Br7 Cs2 Mn2 Rb1 (space group I4/mmm, #139) / r2SCAN+U+rVV10 / occupation n_5p per Cs atom 6.0 / band center ε_5p − E$_{VBM}$ of occupied Cs states -6.81 eV / occupation n_4p per Rb atom 6.0 / band center ε_4p − E$_{VBM}$ of occupied Rb states -9.33 eV / occupation n_3d per Mn atom 5.2 / band center ε_3d − E$_{VBM}$ of occupied Mn states -2.98 eV
S4 Ta1 Tl3 (space group I$\bar{4}$3m, #217) / r2SCAN+rVV10 / occupation n_6s per Tl atom 1.9 / band center ε_6s − E$_{VBM}$ of occupied Tl states -3.57 eV / occupation n_6p per Tl atom 1.0 / occupation n_5d per Ta atom 3.6 / occupation n_3p per S atom 4.5 / band center ε_3p − E$_{VBM}$ of occupied S states -1.61 eV
Pt1 Ta1 (space group P4/mmm, #123) / r2SCAN / occupation n_5d per Ta atom 4.0 / DOS-weighted average of E − E$_{F}$ over occupied Ta 5d states -2.80 eV / occupation n_5d per Pt atom 8.8 / DOS-weighted average of E − E$_{F}$ over occupied Pt 5d states -4.46 eV
Cu3 La1 Rh2 (space group P6/mmm, #191) / r2SCAN / occupation n_3d per Cu atom 9.7 / DOS-weighted average of E − E$_{F}$ over occupied Cu 3d states -2.84 eV
V12Zn3Ge (space group Pmmm) / r2SCAN / occupation n_4p per Ge atom 3.3 / DOS-weighted average of E − E$_{F}$ over occupied Ge 4p states -3.72 eV
As1 C1 Ta2 (space group P6$_{3}$/mmc, #194) / r2SCAN / occupation n_4p per As atom 3.7 / DOS-weighted average of E − E$_{F}$ over occupied As 4p states -4.47 eV
ThIr3B2 (space group P6/mmm) / r2SCAN / occupation n_2p per B atom 2.5 / DOS-weighted average of E − E$_{F}$ over occupied B 2p states -4.88 eV
ScRuIn (space group I4mm) / r2SCAN / occupation n_3d per Sc atom 1.8 / band center ε_3d − E$_{VBM}$ of occupied Sc states -2.13 eV / occupation n_4d per Ru atom 7.5 / band center ε_4d − E$_{VBM}$ of occupied Ru states -2.13 eV / occupation n_5s per In atom 1.1 / band center ε_5s − E$_{VBM}$ of occupied In states -6.33 eV
Li1 O6 Sb1 Te1 (space group P$\bar{3}$1c, #163) / r2SCAN / occupation n_5s per Sb atom 0.7 / band center ε_5s − E$_{VBM}$ of occupied Sb states -7.69 eV / occupation n_5p per Sb atom 1.1 / band center ε_5p − E$_{VBM}$ of occupied Sb states -4.28 eV / occupation n_5s per Te atom 0.7 / band center ε_5s − E$_{VBM}$ of occupied Te states -9.34 eV
C1 N3 O2 Sc6 (space group C2/m, #12) / r2SCAN / occupation n_2p per N atom 4.3 / DOS-weighted average of E − E$_{F}$ over occupied N 2p states -4.09 eV
monoclinic fergusonite lutetium niobate / r2SCAN / occupation n_2p per O atom 4.9 / band center ε_2p − E$_{VBM}$ of occupied O states -2.27 eV
TlZrF5 (space group P21/c) / r2SCAN / occupation n_6s per Tl atom 1.9 / band center ε_6s − E$_{VBM}$ of occupied Tl states -1.49 eV / occupation n_6p per Tl atom 0.4 / band center ε_6p − E$_{VBM}$ of occupied Tl states -2.88 eV / occupation n_4d per Zr atom 1.5 / band center ε_4d − E$_{VBM}$ of occupied Zr states -4.07 eV
monoclinic CdSO4·H2O (space group P21/c, #14) / r2SCAN / occupation n_2p per O atom 5.0 / band center ε_2p − E$_{VBM}$ of occupied O states -3.12 eV
LaPt3Ge2 (space group C2/m) / r2SCAN / occupation n_5d per La atom 2.1 / DOS-weighted average of E − E$_{F}$ over occupied La 5d states -3.16 eV / occupation n_4f per La atom 0.2 / DOS-weighted average of E − E$_{F}$ over occupied La 4f states -2.31 eV / occupation n_5d per Pt atom 9.0 / DOS-weighted average of E − E$_{F}$ over occupied Pt 5d states -3.73 eV
Pd4 Sn3 (space group I4/mmm, #139) / r2SCAN / occupation n_4d per Pd atom 9.4 / DOS-weighted average of E − E$_{F}$ over occupied Pd 4d states -3.30 eV / occupation n_5s per Sn atom 1.4 / DOS-weighted average of E − E$_{F}$ over occupied Sn 5s states -7.71 eV / occupation n_5p per Sn atom 2.5 / DOS-weighted average of E − E$_{F}$ over occupied Sn 5p states -4.04 eV
La1 Mg1 P2 Pt2 (space group P$\bar{3}$m1, #164) / r2SCAN / occupation n_3p per P atom 3.9 / DOS-weighted average of E − E$_{F}$ over occupied P 3p states -4.00 eV
Cu1 S4 Sn2 (space group Fd$\bar{3}$m, #227) / r2SCAN / occupation n_3d per Cu atom 9.7 / DOS-weighted average of E − E$_{F}$ over occupied Cu 3d states -2.72 eV / occupation n_5s per Sn atom 1.4 / DOS-weighted average of E − E$_{F}$ over occupied Sn 5s states -7.93 eV / occupation n_5p per Sn atom 1.9 / occupation n_3p per S atom 4.6
Th5GeSb4 (space group I4/m) / r2SCAN+rVV10 / occupation n_6d per Th atom 2.7 / occupation n_5f per Th atom 0.5 / DOS-weighted average of E − E$_{F}$ over occupied Th 5f states -1.66 eV / occupation n_4s per Ge atom 1.3 / DOS-weighted average of E − E$_{F}$ over occupied Ge 4s states -8.20 eV / occupation n_4p per Ge atom 3.0
Ir1 Ru1 Sc1 Ta1 (space group F$\bar{4}$3m, #216) / r2SCAN / occupation n_5d per Ir atom 7.9 / DOS-weighted average of E − E$_{F}$ over occupied Ir 5d states -4.12 eV
La2TiPt3Ga4 (space group P-4m2) / r2SCAN / occupation n_5d per La atom 2.1 / DOS-weighted average of E − E$_{F}$ over occupied La 5d states -2.53 eV / occupation n_4f per La atom 0.2 / DOS-weighted average of E − E$_{F}$ over occupied La 4f states -1.75 eV / occupation n_3d per Ti atom 2.8 / DOS-weighted average of E − E$_{F}$ over occupied Ti 3d states -1.25 eV
B1 Li1 O3 Yb1 (space group P2$_{1}$/c, #14) / r2SCAN / occupation n_2p per O atom 5.0 / band center ε_2p − E$_{VBM}$ of occupied O states -7.53 eV
Ce2 K3 S6 Tl1 (space group C2/m, #12) / r2SCAN+rVV10 / occupation n_3p per K atom 6.0 / band center ε_3p − E$_{VBM}$ of occupied K states -13.49 eV / occupation n_6s per Tl atom 1.9 / band center ε_6s − E$_{VBM}$ of occupied Tl states -3.79 eV / occupation n_6p per Tl atom 1.0 / occupation n_5d per Ce atom 2.1
CaAg2HfF8 (space group Pmmm) / r2SCAN / occupation n_4d per Ag atom 10 / band center ε_4d − E$_{VBM}$ of occupied Ag states -0.62 eV / occupation n_5d per Hf atom 1.4 / band center ε_5d − E$_{VBM}$ of occupied Hf states -5.81 eV / occupation n_2p per F atom 5.6 / band center ε_2p − E$_{VBM}$ of occupied F states -4.17 eV
Ni8 Pt6 Zn1 (space group P$\bar{1}$, #2) / r2SCAN / occupation n_3d per Ni atom 8.8 / DOS-weighted average of E − E$_{F}$ over occupied Ni 3d states -2.09 eV / occupation n_5d per Pt atom 9.1 / DOS-weighted average of E − E$_{F}$ over occupied Pt 5d states -3.81 eV / occupation n_3d per Zn atom 10 / DOS-weighted average of E − E$_{F}$ over occupied Zn 3d states -7.43 eV